Computed values

| formula | space group | functional | isochoric heat capacity C_V at T = 50 K [J/(mol K)] | isochoric heat capacity C_V at T = 100 K [J/(mol K)] | isochoric heat capacity C_V at T = 200 K [J/(mol K)] | isochoric heat capacity C_V at T = 298 K [J/(mol K)] | isochoric heat capacity C_V at T = 600 K [J/(mol K)] | isochoric heat capacity C_V at T = 1000 K [J/(mol K)] | measured |
|---|---|---|---|---|---|---|---|---|---|
| trigonal AgNiFeF₆ | P-31c | r²SCAN+U | 46.8 | 99.0 | 163.8 | 191.7 | 215.1 | 221.4 | - |
| monoclinic Cu₂NiO₂ | C2/c | r²SCAN+U | 29.0 | 55.5 | 85.0 | 101.0 | 117.5 | 122.0 | - |
| Zr₃AlC₂ MAX phase | P6₃/mmc | r²SCAN | 18.6 | 55.8 | 99.6 | 120.6 | 141.0 | 146.4 | - |
| clinopyroxene CaCoGe₂O₆ | - | r²SCAN+U | 24 | 77 | 149 | 186 | 228 | 241 | - |
| hexagonal K₃Ta₃O₆(BO₃)₂ | P-62m | r²SCAN | 76 | 184 | 302 | 364 | 446 | 476 | - |
| orthorhombic K₅Li₂EuF₁₀ | Pnma | r²SCAN | 94 | 229 | 351 | 396 | 434 | 443 | - |
| cubic Cu₃MgScSe₄ | P-43m | r²SCAN | 82.8 | 151.2 | 198.0 | 211.5 | 221.4 | 223.2 | - |
| monoclinic BaTbAgS₃ | C2/m | r²SCAN+rVV10 | 55.8 | 100.2 | 132.6 | 141.6 | 147.6 | 148.8 | - |
| rhombohedral Pd₂₀Te₇ | R-3 | r²SCAN | 332 | 540 | 634 | 656 | 670 | 672 | - |
| monoclinic LiInP₂O₇ | P2₁ | r²SCAN | 26 | 70 | 136 | 177 | 236 | 258 | - |
| monoclinic Sr₂ZnRhO₆ | P2₁/c | r²SCAN | 41 | 102 | 173 | 206 | 237 | 245 | - |
| orthorhombic Y₂CuInS₄ | Cmcm | r²SCAN | 64.0 | 124.8 | 172.8 | 186.4 | 196.0 | 198.4 | - |
| monoclinic KNdGeS₄ | P2₁ | r²SCAN+rVV10 | 52.5 | 102.2 | 144.9 | 159.6 | 170.8 | 172.9 | - |
| monoclinic BaTe₂F₁₀ | C2/c | r²SCAN+rVV10 | 79 | 153 | 239 | 277 | 311 | 318 | - |
| monoclinic Ca₂GaSbO₆ | P2₁/c | r²SCAN | 20 | 75 | 154 | 193 | 232 | 243 | - |
| C14 YMg₂ | P6₃/mmc | r²SCAN | 22.5 | 48.9 | 66.3 | 70.8 | 73.8 | 74.4 | - |
| LaF3 | P-3c1 | r²SCAN | 18.4 | 47.2 | 78.0 | 88.8 | 96.8 | 98.8 | heat capacity = 99.2 J/(mol K) |
| orthorhombic Ca₂MgPd₂ | Immm | r²SCAN | 45.0 | 87.5 | 112.5 | 119.0 | 123.0 | 124.0 | - |
| trigonal YAl₂Ge₂ | P-3m1 | r²SCAN | 30.0 | 70.5 | 105.0 | 115.0 | 122.0 | 124.0 | - |
| triclinic La₄FeGa₃O₁₂ | P-1 | r²SCAN+U | 66 | 178 | 332 | 404 | 470 | 488 | - |
| hexagonal HgP₂ | P6₃/mmc | r²SCAN+rVV10 | 32.1 | 44.4 | 59.4 | 66.3 | 72.3 | 73.8 | - |
| orthorhombic SnSiP₃ | Pnma | r²SCAN | 26.0 | 57.5 | 93.5 | 108.0 | 120.0 | 123.0 | - |
| In2SiSeS2 | P-1 | r²SCAN+rVV10 | 67.2 | 97.8 | 124.8 | 136.2 | 145.8 | 148.2 | - |
| tetragonal Mg₂CdZnS₄ | I-42m | r²SCAN | 45.6 | 98.4 | 157.6 | 178.4 | 193.6 | 197.6 | - |
| cubic TiCoBi | F-43m | r²SCAN | 18.0 | 43.2 | 63.9 | 69.6 | 73.5 | 74.4 | - |
| monoclinic CaLaFeTiO₆ | Pc | r²SCAN+U | 26 | 82 | 161 | 199 | 234 | 244 | - |
| CuAlGeSe4 | I-4 | r²SCAN | 56.7 | 108.5 | 149.8 | 162.4 | 171.5 | 173.6 | - |
| monoclinic LiLa(CN₂)₂ | P2₁/m | r²SCAN | 19.2 | 58.4 | 108.0 | 132.8 | 166.4 | 183.2 | - |
| monoclinic K₄Mo₂O₆S₂·3H₂O | C2/c | r²SCAN | 129 | 237 | 340 | 398 | 472 | 508 | - |
| orthorhombic ZrSn₂Se₄ | Pbam | r²SCAN+rVV10 | 77.0 | 131.6 | 161.7 | 168.7 | 172.9 | 174.3 | - |
| Sr2Sn3O8 | P63mc | r²SCAN | 44 | 109 | 205 | 256 | 304 | 317 | - |
| trigonal Cu₂GaCrO₄ | P-3m1 | r²SCAN+U | 26.4 | 61.6 | 117.6 | 150.4 | 184.0 | 193.6 | - |